compound & symmetry & functional & calculated band gap [eV] \\
\hline
CuAg$_{2}$Zn$_{6}$ & No. 15 & DFT-r2SCAN & 0.0 \\